CuZnP [R3m] by r²SCAN -> Re(ε) at 633 nm 16, imaginary part of the relative permittivity at 633 nm 4.6
YPd4Ga8 [I4/mmm] by r²SCAN -> Re(ε) at 633 nm -4.9, imaginary part of the relative permittivity at 633 nm 28
Ba2EuReO6 [I4/m] by r²SCAN -> Re(ε) at 633 nm 3.3, imaginary part of the relative permittivity at 633 nm 0.03
YIrH3 [Cmcm] by r²SCAN -> Re(ε) at 633 nm 7.5, imaginary part of the relative permittivity at 633 nm 3.0
V2Os2Al [I4/mmm] by r²SCAN -> Re(ε) at 633 nm 27, imaginary part of the relative permittivity at 633 nm 27
Sn6PTe3Se2 [C2/m] by r²SCAN+rVV10 -> Re(ε) at 633 nm -13, imaginary part of the relative permittivity at 633 nm 53
LuNi4Au [F-43m] by r²SCAN -> Re(ε) at 633 nm -11, imaginary part of the relative permittivity at 633 nm 24
AgAuTe2S2 [P2/c] by r²SCAN+rVV10 -> Re(ε) at 633 nm 9.9, imaginary part of the relative permittivity at 633 nm 17
Pt2InBi2 [P21/m] by r²SCAN -> Re(ε) at 633 nm -6.1, imaginary part of the relative permittivity at 633 nm 21
YMg4Zn [Pmma] by r²SCAN -> Re(ε) at 633 nm -16, imaginary part of the relative permittivity at 633 nm 23
Fe2NiPt3 [Cmmm] by r²SCAN -> Re(ε) at 633 nm -2.6, imaginary part of the relative permittivity at 633 nm 30
Mn3Ir [P4/mmm] by r²SCAN -> Re(ε) at 633 nm 7.5, imaginary part of the relative permittivity at 633 nm 28